K3Na2GaBr6 in C2/m | r2SCAN+rVV10 shifted to the HSE06 gap | threshold energy for direct absorption of 1 per micrometer 4.28 eV | theoretical optical absorption onset relative to E_g 0.03 eV | threshold energy for direct absorption of 10 per micrometer 4.88 eV | α_dir(589 nm) 0.00 per μm | ideal solar conversion efficiency of a 0.5 micron thick PV cell without phonon-assisted absorption 0.0 %
C9H9N3O5 in P-1 | r2SCAN+rVV10 shifted to the HSE06 gap | threshold energy for direct absorption of 1 per micrometer 3.34 eV | theoretical optical absorption onset relative to E_g 0.10 eV | α_dir(589 nm) 0.00 per μm | ideal solar conversion efficiency of a 0.5 micron thick PV cell without phonon-assisted absorption 2.1 %
Li2H4TeO6 in C2/c | r2SCAN+rVV10 shifted to the HSE06 gap | threshold energy for direct absorption of 1 per micrometer 5.42 eV | theoretical optical absorption onset relative to E_g 0.34 eV | threshold energy for direct absorption of 10 per micrometer 6.08 eV | α_dir(589 nm) 0.00 per μm | ideal solar conversion efficiency of a 0.5 micron thick PV cell without phonon-assisted absorption 0.0 %
CsTl2InF6 in R-3m | r2SCAN shifted to the HSE06 gap | threshold energy for direct absorption of 1 per micrometer 5.67 eV | theoretical optical absorption onset relative to E_g 0.04 eV | threshold energy for direct absorption of 10 per micrometer 5.75 eV | α_dir(589 nm) 0.00 per μm | ideal solar conversion efficiency of a 0.5 micron thick PV cell without phonon-assisted absorption 0.0 %
C13H11BrF3NO4 in P-1 | r2SCAN+rVV10 shifted to the HSE06 gap | threshold energy for direct absorption of 1 per micrometer 4.31 eV | theoretical optical absorption onset relative to E_g 0.00 eV | threshold energy for direct absorption of 10 per micrometer 4.35 eV | α_dir(589 nm) 0.00 per μm | ideal solar conversion efficiency of a 0.5 micron thick PV cell without phonon-assisted absorption 0.0 %
Sr12Al14O33 in I-4 | r2SCAN shifted to the HSE06 gap | threshold energy for direct absorption of 1 per micrometer 5.22 eV | theoretical optical absorption onset relative to E_g 2.39 eV | threshold energy for direct absorption of 10 per micrometer 5.97 eV | α_dir(589 nm) 0.00 per μm | ideal solar conversion efficiency of a 0.5 micron thick PV cell without phonon-assisted absorption 2.4 %
Na3Tl3MgCl8 in R-3m | r2SCAN+rVV10 shifted to the HSE06 gap | threshold energy for direct absorption of 1 per micrometer 4.63 eV | theoretical optical absorption onset relative to E_g 0.85 eV | threshold energy for direct absorption of 10 per micrometer 4.75 eV | α_dir(589 nm) 0.00 per μm | ideal solar conversion efficiency of a 0.5 micron thick PV cell without phonon-assisted absorption 0.0 %
Ba7CuFe6F34 in C2/m | r2SCAN+U shifted to the HSE06 gap | threshold energy for direct absorption of 1 per micrometer 6.00 eV | theoretical optical absorption onset relative to E_g 1.48 eV | threshold energy for direct absorption of 10 per micrometer 7.71 eV | α_dir(589 nm) 0.00 per μm | ideal solar conversion efficiency of a 0.5 micron thick PV cell without phonon-assisted absorption 0.0 %
AgSiBO4 in I-4 | r2SCAN shifted to the HSE06 gap | threshold energy for direct absorption of 1 per micrometer 5.34 eV | theoretical optical absorption onset relative to E_g 0.89 eV | threshold energy for direct absorption of 10 per micrometer 7.77 eV | α_dir(589 nm) 0.00 per μm | ideal solar conversion efficiency of a 0.5 micron thick PV cell without phonon-assisted absorption 0.0 %
C12H12CuN2O6S in C2/c | r2SCAN+rVV10 shifted to the HSE06 gap | threshold energy for direct absorption of 1 per micrometer 4.28 eV | theoretical optical absorption onset relative to E_g 0.74 eV | threshold energy for direct absorption of 10 per micrometer 4.76 eV | α_dir(589 nm) 0.00 per μm | ideal solar conversion efficiency of a 0.5 micron thick PV cell without phonon-assisted absorption 0.1 %
Sc2GeO5 in C2/c | r2SCAN shifted to the HSE06 gap | threshold energy for direct absorption of 1 per micrometer 6.26 eV | theoretical optical absorption onset relative to E_g 0.07 eV | threshold energy for direct absorption of 10 per micrometer 6.77 eV | α_dir(589 nm) 0.00 per μm | ideal solar conversion efficiency of a 0.5 micron thick PV cell without phonon-assisted absorption 0.0 %
C2H5K2NO5S2 in P2_1/c | r2SCAN+rVV10 shifted to the HSE06 gap | threshold energy for direct absorption of 1 per micrometer 5.73 eV | theoretical optical absorption onset relative to E_g 0.14 eV | threshold energy for direct absorption of 10 per micrometer 5.90 eV | α_dir(589 nm) 0.00 per μm | ideal solar conversion efficiency of a 0.5 micron thick PV cell without phonon-assisted absorption 0.0 %
LiVTe3O12 in P2 | r2SCAN shifted to the HSE06 gap | threshold energy for direct absorption of 1 per micrometer 3.34 eV | theoretical optical absorption onset relative to E_g 0.15 eV | threshold energy for direct absorption of 10 per micrometer 3.62 eV | α_dir(589 nm) 0.00 per μm | ideal solar conversion efficiency of a 0.5 micron thick PV cell without phonon-assisted absorption 2.1 %
CsLiZn2Cl6 in C2/c | r2SCAN+rVV10 shifted to the HSE06 gap | threshold energy for direct absorption of 1 per micrometer 5.69 eV | theoretical optical absorption onset relative to E_g 0.08 eV | threshold energy for direct absorption of 10 per micrometer 6.49 eV | α_dir(589 nm) 0.00 per μm | ideal solar conversion efficiency of a 0.5 micron thick PV cell without phonon-assisted absorption 0.0 %
CsLi(NH2)2 in P6222 | r2SCAN shifted to the HSE06 gap | threshold energy for direct absorption of 1 per micrometer 3.80 eV | theoretical optical absorption onset relative to E_g 0.13 eV | threshold energy for direct absorption of 10 per micrometer 5.47 eV | α_dir(589 nm) 0.00 per μm | ideal solar conversion efficiency of a 0.5 micron thick PV cell without phonon-assisted absorption 0.3 %
Li2BeH4 in P2_1/c | r2SCAN shifted to the HSE06 gap | threshold energy for direct absorption of 1 per micrometer 6.13 eV | theoretical optical absorption onset relative to E_g 0.48 eV | threshold energy for direct absorption of 10 per micrometer 6.39 eV | α_dir(589 nm) 0.00 per μm | ideal solar conversion efficiency of a 0.5 micron thick PV cell without phonon-assisted absorption 0.0 %